Calculated properties

Calculations on Tl2Cr2TaSe6 (C2/m) with r2SCAN+rVV10 yield a cell volume V (22 atoms) of 550.2 Å³ and a volume per atom of 25.01 Å³.

Calculations on Co5Pt (Cmmm) with DFT-HSE06 yield a cell volume V of 150.9 Å³ and a number of atoms in the cell of 12.

Calculations on Ti3Pt2B4 (P-3m1) with DFT-r2SCAN yield a cell volume V of 98.82 Å³, a number of atoms in the cell of 9 and a volume per atom of 10.98 Å³.

Calculations on Zr2HfCN2 (I4/mmm) with PET-OMAD-S (machine-learned potential) yield a cell volume V (Z = 2) of 143.4 Å³.

Calculations on LaPt3B (P6/mmm) with DFT-r2SCAN yield a cell volume V of 175.9 Å³, a number of formula units Z of 2 and a volume per atom of 17.59 Å³.

Calculations on PtNi7B4 (Cmm2) with OFR2 yield a cell volume V of 216.5 Å³ and a number of formula units Z of 2.

With DFT-r2SCAN, we obtain for Co6AlGe (P4/mmm) a cell volume V (Z = 1) of 90.24 Å³ and a volume per atom of 11.28 Å³.

With DFT-r2SCAN, we obtain for Ba2Fe2OS2F2 (I4/mmm) a cell volume V (Z = 2) of 324.0 Å³.

With DFT-r2SCAN, we obtain for RuAl2 (P-3m1) a cell volume V of 44.26 Å³ and a number of formula units Z of 1.

Calculations on LuTeH (P-6m2) with DFT (LDA) yield a cell volume V of 50.84 Å³ and a number of formula units Z of 1.

Calculations on MnFe3Co2Rh2 (Pn-3m) with DFT-r2SCAN yield a cell volume V (16 atoms) of 203.0 Å³.

With DFT (LDA), we obtain for YZrSnC (P-3m1) a cell volume V (8 atoms) of 152.7 Å³ and a volume per atom of 19.08 Å³.

With MACE-MPA-0+D3(BJ) (machine-learned potential), we obtain for MoWSe4 (P-3m1) a cell volume V of 245.8 Å³ and a number of formula units Z of 2.

Calculations on NbRu2 (Fd-3m) with DFT-PBEsol yield a cell volume V (24 atoms) of 363.5 Å³ and a volume per atom of 15.15 Å³.

With Stillinger-Weber (force field), we obtain for Cd2SSe (P-4m2) a cell volume V of 104.9 Å³ and a number of atoms in the cell of 4.

With DFT-r2SCAN, we obtain for Na2ReO4Cl (P-4) a cell volume V (Z = 1) of 176.4 Å³ and a volume per atom of 22.05 Å³.

With DFT-PBEsol, we obtain for ScPt2Si (Cmcm) a cell volume V (16 atoms) of 250.0 Å³ and a volume per atom of 15.63 Å³.

Calculations on Mg10Cd4SnTe16 (Pma2) with r2SCAN+rVV10 yield a cell volume V of 2110 Å³ and a number of formula units Z of 2.

With SevenNet-l3i5 (machine-learned potential), we obtain for Li4ZrTiO6 (C2) a cell volume V of 232.4 Å³, a number of formula units Z of 2 and a volume per atom of 9.685 Å³.

Calculations on alpha-Sr2CrO4 with r2SCAN+rVV10 yield a cell volume V (14 atoms) of 178.1 Å³.

Calculations on Mg4LaGe3 (P4/mmm) with PET-OMat-S (machine-learned potential) yield a cell volume V (8 atoms) of 178.9 Å³.

Calculations on Pb2OSe (Pmmn) with r2SCAN+rVV10 yield a cell volume V (Z = 2) of 202.6 Å³ and a volume per atom of 25.33 Å³.

With DFT-PBEsol, we obtain for Hf3Cu (P4/mmm) a cell volume V of 75.45 Å³ and a number of atoms in the cell of 4.

With r2SCAN+rVV10, we obtain for MnPt3Ni12 (P4/mmm) a cell volume V (Z = 1) of 185.6 Å³ and a volume per atom of 11.60 Å³.